With r2SCAN+rVV10 with HSE06 band edges, we obtain for Si incorporated on the As sublattice in As14 Ba3 (#14) (Wyckoff site 4e at 0.34, 0.72, 0.72, growth conditions giving the lowest defect formation energy) (remark: further charges may be stable) a formation energy ΔE_f with the Fermi level at the center of the bandgap of 0.82 eV.